Calculated properties

Calculations on ThRuBN [P4/nmm, no. 129] with PBEsol, quasi-harmonic to first order, at constant pressure, with the electrons' part, if any yield an isobaric heat capacity Cp at room temperature (PBEsol) of 82.4 J/(mol K).